Computed values

Formula  Symmetry  Functional  Mean density of states in a window of roughly ±0.4 eV centred on E<sub>F</sub> [states/eV per atom]
monoclinic Y<sub>2</sub>CoRh<sub>2</sub>Ge  C2/m, no. 12  MS2  0.669
Ag2ZnAlTe4  Fmm2, no. 42  r²SCAN+SOC  0.399